First-principles data

Within DFT (PBEsol), magnesium beryllium selenide (MgBeSe₂) (space group I-42d, No. 122) is found to have a unit-cell volume of 337.0 Å³, a number of atoms in the cell of 16 and a volume per atom of 21.06 Å³.
zinc gallium aluminum oxide (ZnGaAlO₄) (space group P4₁22, No. 91) was studied in DFT (r2SCAN), where its volume of the unit cell (Z = 4) equals 276.1 Å³.
silver indium antimonide (Ag₈In₂Sb) (space group C2/m, No. 12) was studied in DFT (PBEsol), where its cell volume V equals 421.3 Å³, its number of formula units Z equals 2 and its volume per atom equals 19.15 Å³.
iron trisulfide (space group Pnnm, No. 58) was studied in DFT (PBE), where its volume of the unit cell (Z = 4) equals 252.5 Å³ and its volume per atom equals 15.78 Å³.
HfZr2Rh (space group Cmcm) was studied in DFT (r2SCAN), where its unit cell volume equals 329.1 Å³ and its number of formula units Z equals 4.
Pb2SnTiO6 (space group P4/mmm) was studied in DFT (PBE), where its volume of the conventional unit cell equals 132.7 Å³, its number of formula units Z equals 1 and its volume per atom equals 13.27 Å³.
Within MACE-MPA-0 (machine-learned potential), PdFeOTe (space group P4/nmm) (remark: doubtful: this method may have relaxed the cell to another structure than the given one) is found to have a conventional cell volume (8 atoms) of 139.6 Å³.
Fe3PtB2 (space group Fmm2) was studied in DFT (PBEsol), where its volume of the conventional unit cell equals 231.7 Å³ and its number of formula units Z equals 4.
Within hybrid DFT (HSE06), PbSi₄C (space group Imm2, No. 44) is found to have a conventional cell volume of 229.5 Å³ and a number of atoms in the cell of 12.
Within r2SCAN+U, cesium cobalt oxide (Cs₂Co₂O₅) (space group C2/m, No. 12) is found to have a unit cell volume (Z = 2) of 310.0 Å³.
Within PET-OMAD-S (machine-learned potential), cesium lutetium silver antimonide (CsLuAg₈Sb₄) (space group C2/m, No. 12) is found to have a cell volume (28 atoms) of 632.9 Å³.
RhNiCuGa intermetallic (space group F-43m, No. 216) was studied in hybrid DFT (HSE06), where its cell volume V equals 197.4 Å³, its number of atoms in the cell equals 16 and its volume per atom equals 12.34 Å³.
silver copper aluminum selenide (AgCuAl₂Se₄) (space group Amm2, No. 38) was studied in PET-OMAD-S (machine-learned potential), where its conventional cell volume (16 atoms) equals 362.0 Å³.
scandium titanium beryllium silicide (Sc₂TiBe₃Si₃) (space group P-62m, No. 189) was studied in DFT (r2SCAN), where its unit cell volume (Z = 1) equals 127.8 Å³.
LaRhGe3 (space group Fmm2) was studied in MACE-MPA-0 (machine-learned potential), where its cell volume V (Z = 4) equals 405.3 Å³ and its volume per atom equals 20.26 Å³.
HgCd₂SSe₂ (space group Imm2, No. 44) was studied in TPSS, where its conventional cell volume (Z = 2) equals 346.2 Å³.
GeO2 (space group I41/amd) was studied in DFT (r2SCAN), where its volume of the unit cell equals 124.6 Å³ and its number of formula units Z equals 4.
calcium cobalt zirconium oxide (Ca₂CoZr₂O₇) (space group C2/c, No. 15) was studied in r2SCAN+U, where its conventional cell volume (48 atoms) equals 691.7 Å³ and its volume per atom equals 14.41 Å³.
rubidium sodium hydride (RbNa₂H₃) (space group Immm, No. 71) was studied in PET-MAD-S 1.6 (machine-learned potential), where its cell volume equals 215.3 Å³, its number of formula units Z equals 2 and its volume per atom equals 17.94 Å³.
Within DFT (r2SCAN), MnFe₄Co₂Pd intermetallic (space group I4/mmm, No. 139) is found to have a volume of the conventional unit cell of 198.4 Å³ and a number of formula units Z of 2.
AuNi₄In₃ intermetallic (space group P-6m2, No. 187) was studied in PET-OMat-S (machine-learned potential), where its volume of the unit cell equals 139.7 Å³ and its number of formula units Z equals 1.
wurtzite gallium(III) arsenide (space group P6₃mc, No. 186) was studied in PET-OMAD-S (machine-learned potential), where its volume of the unit cell equals 90.86 Å³, its number of formula units Z equals 2 and its volume per atom equals 22.72 Å³.
niobium molybdenum selenide (NbMoSe₄) (space group Pm, No. 6) was studied in rVV10, where its conventional cell volume (Z = 1) equals 131.1 Å³.
cesium ditungstate (space group P-3m1, No. 164) was studied in DFT (r2SCAN), where its volume of the conventional unit cell (11 atoms) equals 295.2 Å³.
Within MACE-MPA-0 (machine-learned potential), Al₂Co₂Ni₂CuAg (space group Cmmm, No. 65) is found to have a cell volume of 198.5 Å³ and a number of atoms in the cell of 16.
Co₄RhNiAl₆ intermetallic (space group Imm2, No. 44) was studied in DFT (r2SCAN) (remark: doubtful), where its volume of the unit cell (Z = 2) equals 283.7 Å³.
GaAl₅As₅P (space group Pmm2, No. 25) was studied in PET-OMat-S (machine-learned potential), where its unit-cell volume (12 atoms) equals 277.3 Å³ and its volume per atom equals 23.10 Å³.
Within DFT (PBEsol), orthorhombic ZnSnN2 (space group Pna21) is found to have a unit-cell volume of 214.6 Å³, a number of atoms in the cell of 16 and a volume per atom of 13.41 Å³.
magnesium metal (space group P6₃/mmc, No. 194) was studied in DFT (r2SCAN), where its unit cell volume equals 195.1 Å³, its number of atoms in the cell equals 8 and its volume per atom equals 24.39 Å³.
Within DFT (PBEsol), ordered Hf₀.₂₅Zr₀.₇₅Se₂ (space group P1, No. 1) is found to have a unit cell volume (12 atoms) of 267.9 Å³.
Within DFT (r2SCAN), thallium monoselenide (space group Pm-3m, No. 221) is found to have a conventional cell volume (2 atoms) of 51.54 Å³.
ordered Hf₀.₅Zr₀.₅O₂ (space group P2₁, No. 4) was studied in PET-OMAD-S (machine-learned potential), where its unit cell volume (12 atoms) equals 132.8 Å³.